Calculated properties

According to HSE06 hybrid DFT, SrAg₂S₂ (space group P3̄m1) has a high-frequency dielectric constant of 5.80, an optical index n of 2.41, an optical anisotropy Δn of 0.013, a below-bandgap Fresnel reflectance of 0.171 and an electronic polarisability of 16.4 Å³ per formula unit. According to HSE06 hybrid DFT, BaLu₂O₄ (space group Pnma) has a high-frequency dielectric constant of 3.87, an optical index n of 1.97, an optical anisotropy Δn of 0.026, a below-bandgap Fresnel reflectance of 0.106 and an electronic polarisability of 12.1 Å³ per formula unit. At the HSE06 hybrid DFT level, Sr₂CoTaO₆ (space group Fm3̄m) shows a high-frequency dielectric constant of 4.86, an optical index n of 2.20, an optical anisotropy Δn of 0.000, a below-bandgap Fresnel reflectance of 0.141 and an electronic polarisability of 15.8 Å³ per formula unit. When MoO3 (Pnma) is measured, the electronic permittivity is 5 (300 K, average over directions) and the refractive index is 2.3. According to r2SCAN and r2SCAN+rVV10, MoO₃ (space group Pc) has a high-frequency dielectric constant of 5.52, an ionic part of the relative permittivity of 26.4, an optical index n of 2.35, an optical anisotropy Δn of 0.605, a below-bandgap Fresnel reflectance of 0.162 and an electronic polarisability of 7.26 Å³ per formula unit.